r2SCAN predicts that tetragonal YZnGa$_5$ (P4/mmm, No. 123) has an energy above hull of 106 meV/atom, a cohesive energy of 3.08 eV/atom, a states at Fermi level of 0.30 per eV per atom, an unenhanced Sommerfeld coefficient of 4.90 mJ/(mol K²) and a density of 6.32 g/cm³.
r2SCAN gives hexagonal Fe$_3$Si (P6$_3$/mmc, No. 194) an energy above hull of 60 meV/atom, a cohesive energy of 4.82 eV/atom, a states at Fermi level of 0.56 per eV per atom, an unenhanced Sommerfeld coefficient of 5.32 mJ/(mol K²) and a density of 7.09 g/cm³. Experiment gives Fe3Si (Fm-3m) a density of 7.24 g/cm³ (X-ray).
r2SCAN gives rhombohedral Ca$_5$Pu$_3$N$_8$ (R$\bar{3}$m, No. 166) an energy above hull of 2 meV/atom, a cohesive energy of 5.01 eV/atom, a states at Fermi level of 0.15 per eV per atom, an unenhanced Sommerfeld coefficient of 5.4 mJ/(mol K²), a density of 7.33 g/cm³ and a formation energy with spin-orbit coupling of -1.406 eV/atom.
r2SCAN gives monoclinic Zr$_2$W$_3$Si$_4$ (P2$_1$/c, No. 14) an energy above hull of 13 meV/atom, a cohesive energy of 6.55 eV/atom, a states at Fermi level of 0.52 per eV per atom, an unenhanced Sommerfeld coefficient of 11.16 mJ/(mol K²), a density of 10.01 g/cm³ and a formation energy with spin-orbit coupling of -0.543 eV/atom.